crystal; space group; theory; result
Ni3Ga2Sb4; C2/m; r2SCAN+rVV10; "cell volume (126 atoms) 2350 Å³; volume per atom 18.65 Å³"
FeSn8; P-62m; hybrid DFT (HSE06); cell volume (9 atoms) 222.3 Å³
Sc6AlN7; Immm; SevenNet-0+D3(BJ) (machine-learned potential); cell volume (28 atoms) 301.2 Å³
BAlN2; P-4m2; DFT (PBE); "cell volume 32.66 Å³; number of formula units Z 1; volume per atom 8.164 Å³"
Cd2FeO3Cl; P4/nmm; r2SCAN+D3(BJ); "cell volume 192.6 Å³; number of formula units Z 2"
ZrTiO4; I4_1/amd; DFT (PBEsol); "cell volume 292.9 Å³; number of atoms in the cell 24"
CoBr2; P-3m1; rVV10; "cell volume 73.71 Å³; number of formula units Z 1; volume per atom 24.57 Å³"
Cs2Zn2B2As3PO16; P1; DFT-LDA; "cell volume 373.7 Å³; number of formula units Z 1; volume per atom 14.37 Å³"